First-principles data

According to r²SCAN+rVV10, Nb2VS4 (Pmma) has a net magnetic moment of 0.00 μB/formula unit.
At the r2SCAN level, NaCa3Si2N5 (C2/c) shows a net magnetic moment of 0.00 μB/formula unit.
At the HSE06+D3 level, LiMoSe2 (P-1) shows a net magnetic moment of 0.00 μB/formula unit.
According to r²SCAN+rVV10, CsIr2B2 (P4/mmm) has a net magnetic moment of 0.00 μB/formula unit.
According to r²SCAN+rVV10, Rb2CdSnTe4 (I-42m) has a net magnetic moment of 0.00 μB/formula unit.
According to r2SCAN, NaVN2 (P4/nmm) has a net magnetic moment of 0.00 μB/formula unit.
At the r2SCAN level, rock-salt LiCl (Fm-3m) shows a net magnetic moment of 0.00 μB/formula unit.
At the r2SCAN level, Na4VO4 (P-1) shows a net magnetic moment of 0.00 μB/formula unit.
At the PBEsol level, CaAl2Si2 (P-3m1) shows a net magnetic moment of 0.00 μB/formula unit.
According to PBEsol, Y2Ni (P3m1) has a net magnetic moment of 0.00 μB/formula unit.
At the HSE06 level, Th2N2Se (P-3m1) shows a net magnetic moment of 0.00 μB/formula unit.
According to r2SCAN, AlN (R-3m) has a net magnetic moment of 0.00 μB/formula unit.
At the HSE06 level, LiZn2GeO3N (Pmn21) shows a net magnetic moment of 0.00 μB/formula unit.
According to PBEsol, Fe2NiZnN (P4/mmm) (remark: another spin order may be lower) has a net magnetic moment of 3.69 μB/formula unit.
According to PBEsol, Hf3FeCo2Pt6 (C2/m) (remark: doubtful: it relaxed to a cell whose proportions differ from the given one's by over 8%; another spin order may be lower) has a net magnetic moment of 3.58 μB/formula unit.
At the r2SCAN level, CaBiTiO5 (P21/c) shows a net magnetic moment of 0.00 μB/formula unit.
At the r²SCAN+rVV10 level, CrFeSe2 (P-4m2) (remark: not the ground state) shows a net magnetic moment of 3.49 μB/formula unit.
According to LDA, Hg2Mn2N (Cmmm) has a net magnetic moment of 0.00 μB/formula unit.
According to r2SCAN, KIr2O4 (P21/m) (remark: the magnetic order is undecided) has a net magnetic moment of 0.00 μB/formula unit.
According to r2SCAN, Pb15HfZr16O48 (Cm) has a net magnetic moment of 0.93 μB/formula unit.
At the r2SCAN level, Ta11RuSi24 (C2) shows a net magnetic moment of 0.00 μB/formula unit.
At the r²SCAN+rVV10 level, KOsOBr4 (C2/m) shows a net magnetic moment of 0.00 μB/formula unit.
At the r2SCAN level, LiAgTiF6 (P-31c) shows a net magnetic moment of 0.00 μB/formula unit.
According to r2SCAN, Zn4Co6O13 (Fmm2) has a net magnetic moment of 0.00 μB/formula unit.
According to r²SCAN+rVV10, Rh3AgIn4 (Im-3m) has a net magnetic moment of 0.00 μB/formula unit.
According to WC, FePt2Ni9 (P4/mmm) has a net magnetic moment of 9.36 μB/formula unit.
At the r²SCANh level, HfAl4C4 (P-3m1) shows a net magnetic moment of 0.00 μB/formula unit.
According to r2SCAN, SrLaNiO4 (I4mm) has a net magnetic moment of 0.00 μB/formula unit.
According to r2SCAN, Mn3BiSb2 (Cmcm) has a net magnetic moment of 11.40 μB/formula unit.
According to HSE06, CoNi3Cu6 (C2) (remark: another spin order may be lower) has a net magnetic moment of 4.46 μB/formula unit.
At the PBE level, KFeS2 (I-4m2) shows a net magnetic moment of 0.00 μB/formula unit.
At the r²SCAN+rVV10 level, CoNi5 (P4/mmm) shows a net magnetic moment of 5.59 μB/formula unit.